Simulation summary

rhombohedral Ru2Co3Si10 (R-3m, no. 166), pressure: 5 GPa | AM05 | volume: 13.1 Å³/atom
tetragonal ZrCuSi2 (P4/nmm, no. 129) | MACE-MPA-0 (machine-learned potential) | volume: 15.5 Å³/atom
monoclinic Pb(NH3)2Cl2 (C2/m, no. 12) | r2SCAN+rVV10 | volume: 15.2 Å³/atom
Mo2Co3Ir3 (Amm2) | r2SCAN | volume: 13.2 Å³/atom
Pd2Pt (P-3m1) | r2SCAN | volume: 15.1 Å³/atom
tetragonal RuPtAl2 (P4/mmm, no. 123) | r2SCAN | volume: 13.7 Å³/atom
K4CrS4 (P42/nmc) | r2SCAN+rVV10 | volume: 28.3 Å³/atom
monoclinic TlAg(SeO3)2 (C2/c, no. 15) | r2SCAN | volume: 15.3 Å³/atom